First-principles data

Q: What does DFT-r2SCAN give for AgCoSe2 (R3m, #160)?
A: The energy above hull is 36 meV/atom, the cohesive energy is 3.39 eV/atom and the density is 7.10 g/cm³.

Q: What does DFT-r2SCAN give for α-AgSO4 (C2/c)?
A: The energy above hull is 0.0 meV/atom, the cohesive energy is 3.88 eV/atom and the density is 4.30 g/cm³.

Q: What does DFT-r2SCAN give for La2GeB2O8 (Pbcn)?
A: The energy above hull is 2 meV/atom, the cohesive energy is 6.60 eV/atom and the density is 5.43 g/cm³.

Q: What does r2SCAN+rVV10 give for C10H11ClO4S (P2_1, #4)?
A: The energy above hull is 247 meV/atom, the cohesive energy is 4.71 eV/atom and the density is 1.63 g/cm³.

Q: What does r2SCAN+rVV10 give for C14H10N2O2 (P-1, #2)?
A: The energy above hull is 248 meV/atom, the cohesive energy is 5.32 eV/atom and the density is 1.48 g/cm³.

Q: What does DFT-r2SCAN give for PrSeF (P4/nmm, #129) (remark: 4f levels left out)?
A: The energy above hull is 0.0 meV/atom and the density is 6.62 g/cm³.

Task: estimate the DFT-r2SCAN result for Rb2KInH6 (Fm-3m, #225).
Answer: energy above hull 28 meV/atom, cohesive energy 2.05 eV/atom and density 3.04 g/cm³

Q: What does r2SCAN+rVV10 give for MgGa2Br4 (C2/m, #12)?
A: The energy above hull is 88 meV/atom, the cohesive energy is 2.98 eV/atom and the density is 4.11 g/cm³.

Task: estimate the r2SCAN+U result for V2OF5 (P1, #1).
Answer: energy above hull 0.0 meV/atom and density 3.52 g/cm³

Q: What does r2SCAN+rVV10 give for CsEuAsS3 (P2_1/c, #14)?
A: The energy above hull is 12 meV/atom, the cohesive energy is 3.96 eV/atom and the density is 4.54 g/cm³.

Task: estimate the r2SCAN+rVV10 result for CsGdSe4 (P4/nbm).
Answer: energy above hull 0.0 meV/atom, cohesive energy 4.02 eV/atom and density 5.68 g/cm³

Q: What does r2SCAN+U give for KNiCl3 (P6_3/mmc, #194)?
A: The energy above hull is 0.0 meV/atom and the density is 2.82 g/cm³.

Q: What does r2SCAN+U give for Rb3CoO3 (P63/m)?
A: The energy above hull is 0.0 meV/atom and the density is 3.75 g/cm³.

Task: estimate the r2SCAN+rVV10 result for C20H16Br2CuN8O8 (P-1).
Answer: energy above hull 239 meV/atom, cohesive energy 5.03 eV/atom and density 2.12 g/cm³

Task: estimate the DFT-r2SCAN result for Ra2YbRuO6 (Fm-3m, #225) (remark: Two compounds that might be among its lowest competing phases, Ra3YbRu2O9 (structure by analogy, space group P6_3/mmc, with 30 atoms in its primitive cell) and Ra4YbRu3O12 (structure by analogy, space group R-3m, with 20 atoms in its primitive cell), went uncalculated, so the energy above the hull may be too low).
Answer: energy above hull 0.0 meV/atom

Task: estimate the r2SCAN+rVV10 result for K4BeP2 (R-3m, #166).
Answer: energy above hull 0.0 meV/atom, cohesive energy 2.61 eV/atom and density 1.71 g/cm³